When Cr1 F2 K5 O4 (Amm2) is calculated with r2SCAN+U shifted to the HSE06 gap, the calculated energy difference ΔE (absorption onset minus band gap) is 1.51 eV, the direct absorption edge (α = 10 μm⁻¹) is 4.97 eV, the linear absorption coefficient (direct transitions, 589 nm) is 0.00 per μm and the η_max of an ideal 0.5 μm thick solar cell (direct transitions only) is 0.1 %.
We ran r2SCAN+rVV10 shifted to the HSE06 gap on As2 Ga1 Na1 Rb2 (Ibam) and found that its calculated energy difference ΔE (absorption onset minus band gap) is 0.18 eV, its direct absorption edge (α = 10 μm⁻¹) is 2.30 eV, its linear absorption coefficient (direct transitions, 589 nm) is 4.8 per μm and its η_max of an ideal 0.5 μm thick solar cell (direct transitions only) is 25.5 %.
We ran r2SCAN shifted to the HSE06 gap on vanadia (Pbam) and found that its calculated energy difference ΔE (absorption onset minus band gap) is 0.49 eV, its direct absorption edge (α = 10 μm⁻¹) is 3.20 eV, its linear absorption coefficient (direct transitions, 589 nm) is 0.00 per μm and its η_max of an ideal 0.5 μm thick solar cell (direct transitions only) is 3.0 %.
We ran r2SCAN+U shifted to the HSE06 gap on K2 Ni1 O6 Pu1 (I4/mmm) and found that its calculated energy difference ΔE (absorption onset minus band gap) is 0.22 eV, its direct absorption edge (α = 10 μm⁻¹) is 1.33 eV, its linear absorption coefficient (direct transitions, 589 nm) is 19 per μm and its η_max of an ideal 0.5 μm thick solar cell (direct transitions only) is 25.8 %.